Simulation summary

amorphous Ta48Ti26W26 oxide
functional: r2SCAN+rVV10
remark: a learned potential made the glass
specific heat capacity in the harmonic approximation at 100 K: 0.147 J/g·K
specific heat capacity in the harmonic approximation at 150 K: 0.216 J/g·K
specific heat capacity in the harmonic approximation at 200 K: 0.269 J/g·K
specific heat capacity in the harmonic approximation at 250 K: 0.309 J/g·K
specific heat capacity in the harmonic approximation at 300 K: 0.340 J/g·K
specific heat capacity in the harmonic approximation at 400 K: 0.382 J/g·K

MnRbF4 (P2_1/c)
functional: r2SCAN+U
elastic tensor component C44: 17.6 GPa
elastic tensor component C55: 22.7 GPa
elastic tensor component C66: 13.5 GPa
elastic tensor component C15: 3.6 GPa
elastic tensor component C25: 1.4 GPa
elastic tensor component C35: -1.3 GPa

Pd2AgZn9 (P4/mmm)
functional: DFT (r2SCAN)
ε_2 at 0.5 eV excluding the intraband (Drude) term: 56
ε_2 at 0.75 eV excluding the intraband (Drude) term: 23
ε_2 at 1 eV excluding the intraband (Drude) term: 9.8
ε_2 at 1.25 eV excluding the intraband (Drude) term: 6.4
ε_2 at 1.5 eV excluding the intraband (Drude) term: 10
ε_2 at 2 eV excluding the intraband (Drude) term: 14

Fe2Rh4GaAl (P4/mmm)
functional: DFT (r2SCAN)
principal EFG component V_zz at the Ga site: 0.12 ×10²¹ V/m²
Ga quadrupolar asymmetry parameter η_Q: 0.00
magnitude of C_Q(Ga): 0.513 MHz
Ga NQR frequency ν_NQR (highest line): 0.257 MHz
principal EFG component V_zz at the Al site: -0.04 ×10²¹ V/m²

Ti5HfO6 (P-6)
functional: r2SCAN+U
volume per atom: 10.9 Å³ per atom

UNa2F8 (I4/mmm), V_Na defect
functional: r2SCAN with HSE06 band edges
ZPL position for electron capture by a center of charge 0: 3.25 eV

AuCuRb2S2 (C2/m)
functional: r2SCAN+rVV10
electron effective mass in a direction tilted 5 degrees from the c axis: 0.15 m_0
electron mass parallel to the b-axis: 1.1 m_0
m_n* at 5° to the bc-plane normal: 1.8 m_0

AuV8 (101) surface (I4/mmm), 5.8 Å thick film
functional: DFT (r2SCAN)
electronic DOS in a window of about ±0.2 eV centered on the Fermi energy: 1.473 states/eV per atom

melt-quenched amorphous SiO2-CaO-B2O3 (molar ratio 68.4:26.3:5.3)
functional: r2SCAN with HSE06's shift
remark: a learned potential made the glass
calculated E_g (Tauc): 6.754 eV
real part of the refractive index at 633 nm: 1.556

V64NiAl31C32 (P-6m2)
functional: DFT (r2SCAN)
E_f: -0.58 eV atom⁻¹

pseudobrookite ferric titanate (100) surface, top layer a half-occupied layer of Fe2TiO5, then Fe2TiO5
functional: r2SCAN+U
magnetic moment within the atomic spheres of the uppermost Fe atoms: 3.82 Bohr magnetons

TiAu3KSe4 (P-43m)
functional: r2SCAN+rVV10
E_hull: 150 meV per atom
energy of cohesion: 3.71 eV atom⁻¹
calculated density: 6.73 g/cc
DFT+SOC formation energy: -0.579 eV atom⁻¹